Simulation summary

DFT (r2SCAN) predicts that IrRuMgLiSi2 in #17 has a unit cell volume of 197.8 Å³, a number of atoms in the cell of 12 and a volume per atom of 16.48 Å³.
DFT (r2SCAN) gives MgZnS2 in R3m a unit cell volume (hexagonal axes) of 505.9 Å³ and a number of formula units Z of 6.
DFT (r2SCAN) predicts that Pb5S4Se in R-3m has a unit cell volume (hexagonal axes) of 815.8 Å³ and a number of atoms in the cell of 30.
DFT (PBEsol) predicts that GaZn3In4Zr8 in #139 has a unit cell volume of 624.6 Å³, a number of atoms in the cell of 32 and a volume per atom of 19.52 Å³.
DFT (PBE) gives MoTaN2 in #194 a unit cell volume of 84.34 Å³ and a number of atoms in the cell of 8.
hybrid DFT (HSE06) predicts that BaGeS2 in #6 has a unit cell volume (4 atoms) of 105.2 Å³.
DFT (PBE) gives W3Lu2O12 in #155 a unit cell volume (hexagonal axes, 51 atoms) of 1097 Å³.
rev-vdW-DF2 gives W2VSe6 in C2/m a unit cell volume of 378.7 Å³, a number of atoms in the cell of 18 and a volume per atom of 21.04 Å³.
DFT (r2SCAN) predicts that Ga2Pd2ScLa in #164 has a unit cell volume (6 atoms) of 120.3 Å³ and a volume per atom of 20.05 Å³.
SG4 predicts that Mo2C in #164 has a unit cell volume (Z = 1) of 36.75 Å³.
r²SCANh predicts that Sc2O3 in #12 has a unit cell volume (Z = 4) of 239.3 Å³.
SevenNet-l3i5 (machine-learned potential) gives Co4Ba4Si3Ge in #107 (remark: doubtful: it relaxed to a cell whose proportions differ from the given one's by over 8%) a unit cell volume of 593.9 Å³ and a number of formula units Z of 2.
DFT (r2SCAN) gives α-TaBiO4 a unit cell volume (Z = 4) of 333.1 Å³.
BEEF-vdW predicts that GaAlTe3 in #36 has a unit cell volume (20 atoms) of 635.3 Å³ and a volume per atom of 31.77 Å³.
DFT (LDA) predicts that Cd4Au3Rh in #123 has a unit cell volume of 273.0 Å³ and a number of formula units Z of 2.
DFT (r2SCAN) gives LuInGa2N4 in I-4 a unit cell volume (16 atoms) of 217.0 Å³.
MACE-MPA-0 (machine-learned potential) predicts that HfSiO4 in F-43m has a unit cell volume (Z = 4) of 561.5 Å³.
DFT (PBEsol) gives Ti2Co in #225 a unit cell volume of 187.3 Å³, a number of atoms in the cell of 12 and a volume per atom of 15.61 Å³.
BLYP predicts that delafossite CuAlO2 in R-3m has a unit cell volume (hexagonal axes) of 126.4 Å³, a number of atoms in the cell of 12 and a volume per atom of 10.53 Å³.
SCAN gives B1 HfC a unit cell volume of 98.72 Å³, a number of formula units Z of 4 and a volume per atom of 12.34 Å³.
DFT (PBEsol) predicts that B20-type RhGe has a unit cell volume of 115.0 Å³ and a number of atoms in the cell of 8.
DFT (PBEsol) predicts that PbTl2CaBr6 in #146 has a unit cell volume (hexagonal axes, Z = 3) of 1072 Å³.
DFT (PBEsol) gives Mn2OsSi in F-43m (remark: not the ground state) a unit cell volume (Z = 4) of 189.0 Å³.
DFT (r2SCAN) predicts that MnAgSe2 in #160 (remark: not the ground state) has a unit cell volume (hexagonal axes, 12 atoms) of 262.1 Å³.
DFT (r2SCAN) gives orthorhombic Ba2SiO4 in Pnma a unit cell volume (Z = 4) of 447.7 Å³ and a volume per atom of 15.99 Å³.
DFT (PBEsol) gives VCuLi2S3Se in #8 a unit cell volume of 376.5 Å³, a number of formula units Z of 2 and a volume per atom of 23.53 Å³.
PET-OMat-S (machine-learned potential) gives PdNi2CoZr2Ge3 in #38 a unit cell volume of 270.7 Å³, a number of atoms in the cell of 18 and a volume per atom of 15.04 Å³.
DFT (r2SCAN) gives AuNa2O in #58 a unit cell volume (16 atoms) of 273.9 Å³ and a volume per atom of 17.12 Å³.
r²SCAN+D4 gives V3AgO8 in #11 a unit cell volume (Z = 2) of 293.3 Å³.
PBE+D3 gives Pb5Ge3O11 in #143 a unit cell volume of 999.2 Å³, a number of atoms in the cell of 57 and a volume per atom of 17.53 Å³.
r²SCAN+rVV10 predicts that Ti10RbO3N8 in #166 has a unit cell volume (hexagonal axes, 66 atoms) of 665.3 Å³.
r²SCAN+U predicts that PbFeP2O7 in P21/c has a unit cell volume of 577.7 Å³ and a number of atoms in the cell of 44.